DFT results

Al2GaSb3 in P3m1 by DFT-LDA -> conventional cell volume (6 atoms) 169.2 Å³